Simulation summary

## barium titanium tin oxide (Ba2TiSnO6) (Fm-3m, no. 225), temperature: 600, bands: hse06, doping: 21
Boltzmann transport with scattering in proportion to the density of states (r²SCAN's bands fitted to HSE06's, with spin-orbit coupling) results
Seebeck coefficient at 600 K and an electron concentration of 10²¹ cm⁻³ with a scattering rate proportional to the density of states: -3 uV/K
p-type Seebeck coefficient S (p = 10²¹ cm⁻³, T = 600 K, τ⁻¹ ∝ DOS): 182 uV/K